At the HSE06 level, the point defect Te<sub>Bi</sub> in half-Heusler ScNiBi [F-43m, cubic] (remark: further charges may be stable) shows a (1+/0) donor level above the valence band of 0.24 eV and a (1+/0) donor level below the conduction band of 0.02 eV.
According to r2SCAN with HSE06 band edges, the point defect C<sub>N</sub> in Zn<sub>2</sub>GaO<sub>2</sub>N [Cmc2<sub>1</sub>, orthorhombic] has an unpaired electron count at charge +1 of 2, an unpaired electron count at charge 0 of 1 and an unpaired electron count at charge -1 of 0.00.
According to r2SCAN+U, CoPtF<sub>6</sub> [P-31c, trigonal] has a Co c-axis RMS displacement at 298 K of 0.086 angstrom, a r.m.s. amplitude of thermal vibration of Co transverse to the c-axis at T = 298 K of 0.084 angstrom, a Pt c-axis RMS displacement at 298 K of 0.072 angstrom, a r.m.s. amplitude of thermal vibration of Pt transverse to the c-axis at T = 298 K of 0.074 angstrom, a F c-axis RMS displacement at 298 K of 0.112 angstrom and a r.m.s. amplitude of thermal vibration of F transverse to the c-axis at T = 298 K of 0.104 angstrom.
According to PET-OMAD-S (machine-learned potential), BeHg<sub>5</sub>Se<sub>4</sub>Te<sub>2</sub> [P3m1, trigonal] has an arithmetic mean of the Voigt and Reuss shear moduli of 9.78 GPa, an E<sub>Hill</sub> of 27.47 GPa, an elastic modulus C<sub>11</sub> of 53.75 GPa, an elastic modulus C<sub>12</sub> of 43.28 GPa, an elastic modulus C<sub>13</sub> of 38.30 GPa and an elastic modulus C<sub>33</sub> of 91.24 GPa.
At the PBEsol + spin-orbit coupling level, NiAs-type RhBi [P6<sub>3</sub>/mmc, hexagonal] shows a superconducting pairing gap of 0.70 meV, a superconducting gap spread of 52 %, a London penetration length of 48 nm, a SC coherence length (ξ) of 97 nm, a renormalized Sommerfeld coefficient γ<sub>0</sub>(1 + λ<sub>ep</sub>) of 6.1 mJ/(K² mol of formula units) and a DOS at E<sub>F</sub> summed over both spin channels of 0.68 per eV per atom.
At the r2SCAN with HSE06 band edges level, the point defect V<sub>O</sub> in Ag<sub>2</sub>Zr(SeO<sub>3</sub>)<sub>2</sub>F<sub>2</sub> [Cmce, orthorhombic] (site 16g at 0.18 0.07 0.49) (remark: further charges may be stable) shows an unpaired electron count at charge +2 of 0.00, an unpaired electron count at charge +1 of 1 and an unpaired electron count at charge 0 of 0.00.
According to r2SCAN, TiPd5Zn4 [P4/mmm] has a mean atoms-in-molecules (AIM) basin volume for Ti of 10.6 Å3, a mean atoms-in-molecules (AIM) basin volume for Pd of 17.3 Å3 and a mean atoms-in-molecules (AIM) basin volume for Zn of 11.3 Å3.
At the r2SCAN shifted to the HSE06 gap level, GaCr<sub>3</sub>Se<sub>5</sub> [C2/m, monoclinic] shows a n(0) of 3.39, an ε<sub>∞</sub> of 11.5, a n(589 nm) of 3.66, a static electronic birefringence of 0.243, a birefringence (λ = 589 nm) of 0.452 and an absorption threshold for vertical transitions at α = 1 μm⁻¹ of 1.15 eV.
At the r2SCAN level, Sc<sub>2</sub>ZrCu<sub>9</sub> [R-3m, rhombohedral] shows a ΔE<sub>f</sub> of -0.16 eV/atom.
According to r2SCAN+rVV10, the fcc Pt(111)/monoclinic PrCuS2(001) interface (remark: this method failed a lab check: work of separation) has a work of separation of 1.82 J/m^2.
According to r2SCAN, Ca<sub>4</sub>Ta<sub>2</sub>O<sub>9</sub> [P-3c1, trigonal] (at 300 K) has a frequency ω at which the normalized cumulative κ<sub>L</sub> reaches 50% of 60 cm-1 and a frequency ω at which the normalized cumulative κ<sub>L</sub> reaches 90% of 166 cm-1.
At the r2SCAN level, Hf<sub>4</sub>NiGaN<sub>2</sub> [P-6m2, hexagonal] shows a ΔE<sub>f</sub> of -1.16 eV/atom.
According to r2SCAN, MgSc2SeSTe2 [P1] has a lowest optical-branch frequency at the BZ center (negative for an imaginary mode) of 48.23 cm-1, an orientationally averaged electronic relative permittivity ε<sub>r</sub>,∞ of 5.390 and a long-wavelength index of refraction (isotropic average) of 2.322.
According to r2SCAN+rVV10, CaSnSb [P4/nmm, tetragonal] (remark: metallic, and in good metals electrons carry most of the heat) has a Pugh's ductility index (B/G) of 1.82, a longitudinal sound velocity of 3.62 km/s, a sound velocity v<sub>T</sub> (shear mode) of 2.04 km/s, an average sound velocity of 2.27 km/s, a θ<sub>Debye</sub> of 216 K and a theoretical minimum κ<sub>L</sub> of 0.44 W/(m K).
According to r2SCAN+rVV10, Fm-3m Pt(111) on R-3c GaF3(0001) (remark: this method failed a lab check: work of separation) has a work of separation of 0.97 J/m^2.
According to PET-MAD-S 1.6 (machine-learned potential), InAlBi2 [I-42d] has a volume of 35.1 Å³/atom.
According to r2SCAN, Sm3MgMn4Si4 [P4mm] has a bulk modulus B of 76 GPa.
At the r2SCAN+rVV10 with HSE06 band edges level, a vanadium dopant on a Zr site in Ruddlesden-Popper Ba<sub>2</sub>ZrS<sub>4</sub> (remark: The perfect crystal gains by a distortion that a defect or a carrier set off in another calculation, so it is probably unstable at 0 K, and these numbers are for the undistorted form) shows an unpaired electron count at charge +1 of 0.00, an unpaired electron count at charge 0 of 1 and an unpaired electron count at charge -1 of 2.
At the r2SCAN level, Li<sub>2</sub>YbNb<sub>2</sub>O<sub>7</sub> [Imm2, orthorhombic] shows a J<sub>s</sub> of 0.020 T and a DOS spin polarization at E<sub>F</sub> of -87 %.
According to r2SCAN shifted to the HSE06 gap, SnWO4 [Pnna] has a refractive index n<sub>a</sub> at 589 nm of 2.63, a refractive index along the b axis at 589 nm of 2.97 and a n<sub>c</sub>(589 nm) of 2.66.
At the r2SCAN+rVV10 level, Ba(O<sub>2</sub>)F<sub>3</sub> [P-1, triclinic] shows an electron effective mass at 4° from the normal to the ac plane of 20 m_0.
At the a dielectric-dependent hybrid + spin-orbit coupling level, the PbZr<sub>0.25</sub>Ti<sub>0.75</sub>O<sub>3</sub>/NaTa<sub>0.5</sub>Sb<sub>0.5</sub>O<sub>3</sub> heterojunction (substrate: Ba<sub>0.5</sub>Pb<sub>0.5</sub>TiO<sub>3</sub>(001)) shows an E<sub>v</sub>(PbZr<sub>0.25</sub>Ti<sub>0.75</sub>O<sub>3</sub>) - E<sub>v</sub>(NaTa<sub>0.5</sub>Sb<sub>0.5</sub>O<sub>3</sub>) of 1.51 eV, a theoretical E<sub>g</sub>(PbZr<sub>0.25</sub>Ti<sub>0.75</sub>O<sub>3</sub>) of 2.49 eV and a theoretical E<sub>g</sub>(NaTa<sub>0.5</sub>Sb<sub>0.5</sub>O<sub>3</sub>) of 4.85 eV.
According to r2SCAN, AgTi<sub>2</sub>S<sub>4</sub> [Fd-3m, cubic] has a magnetization M of 0.13 Bohr magnetons per atom.
At the LDA level, Ti5FeZn4 [P4/mmm] shows a magnetization M of 0.01 Bohr magnetons per atom.